DFT results

| crystal | space group | theory | unit cell volume [Å³] | number of formula units Z |
|---|---|---|---|---|
| B8P3As4Sb | Pm | GFN1-xTB (tight binding) | 208.6 | 1 |